First-principles data

PET-OMat-S (machine-learned potential) gives FeMn4Ge3 [P4/mmm] a unit cell volume of 103.3 Å³ and a number of formula units Z of 1.
r2SCAN+U gives vanadium dioxyfluoride [Cc] a unit-cell volume (16 atoms) of 194.4 Å³.
SevenNet-l3i5 (machine-learned potential) gives La6ZnSnC2 [P4/mmm] a cell volume of 285.4 Å³, a number of formula units Z of 1 and a volume per atom of 28.54 Å³.
r²SCAN gives Fe3Pt [I4/mmm] a unit cell volume of 105.0 Å³, a number of formula units Z of 2 and a volume per atom of 13.13 Å³.
revTPSS gives ordered Sc0.5Al0.5N [P3m1] a unit cell volume of 50.07 Å³ and a number of atoms in the cell of 4.
r2SCAN+U gives NiVO3 [P-1] a volume of the conventional unit cell (10 atoms) of 98.20 Å³.
r2SCAN+rVV10 predicts that NaLiCa2Cl6 [R3] has a unit cell volume (hexagonal axes) of 727.8 Å³ and a number of formula units Z of 3.
GGA-PBEsol gives Li3TaS4 [P-43m] a volume of the conventional unit cell (Z = 1) of 218.3 Å³.
GGA-PBEsol predicts that Al5Sb3O3 [Pmm2] has a unit-cell volume of 247.1 Å³ and a number of atoms in the cell of 11.
rev-vdW-DF2 gives Bi2Te3-type indium(III) telluride a cell volume (hexagonal axes, 15 atoms) of 461.8 Å³.
r²SCAN gives Pt5Au4 [I4/mmm] a cell volume of 291.7 Å³ and a number of atoms in the cell of 18.
GGA-PBEsol gives MgNi3B [Pm-3m] a unit cell volume of 55.71 Å³, a number of formula units Z of 1 and a volume per atom of 11.14 Å³.
r2SCAN+U gives BaMnB2O5 [P21/c] a unit cell volume (Z = 4) of 468.4 Å³.
PET-OMAD-S+D3(BJ) (machine-learned potential) gives AuCuGa2Te4 [I-42m] a unit-cell volume (16 atoms) of 436.8 Å³.
MACE-MPA-0 (machine-learned potential) predicts that LaScSi [I4/mmm] has a cell volume of 299.9 Å³, a number of formula units Z of 4 and a volume per atom of 24.99 Å³.
MACE-MPA-0 (machine-learned potential) gives CaNiO2 [P4/mmm] a unit cell volume (4 atoms) of 48.29 Å³.